First-principles data

## Cu3GaAl2Se6 in C2, no. 5
DFT (r2SCAN) results
hole Fröhlich polaron binding energy: 15 meV
electron polaron binding energy (Fröhlich model): 7 meV

## RuBi4I2 in I4/m, no. 87
DFT (r2SCAN) results
hole Fröhlich polaron binding energy: 39 meV
electron polaron binding energy (Fröhlich model): 15 meV

## MgF2 in Pbcn
DFT (r2SCAN) results
hole Fröhlich polaron binding energy: 989 meV
electron polaron binding energy (Fröhlich model): 228 meV

## alpha-silicon nitride in P31c, no. 159
DFT (r2SCAN) results
hole Fröhlich polaron binding energy: 278 meV
electron polaron binding energy (Fröhlich model): 138 meV

## hafnium triselenide in P21/m, no. 11
DFT (r2SCAN) results
hole Fröhlich polaron binding energy: 12 meV
electron polaron binding energy (Fröhlich model): 16 meV

## gamma-manganese tetraphosphide
DFT (r2SCAN) results
hole Fröhlich polaron binding energy: 14 meV
electron polaron binding energy (Fröhlich model): 17 meV

## strontium orthogermanate in P21/c, no. 14
DFT (r2SCAN) results
electron polaron binding energy (Fröhlich model): 125 meV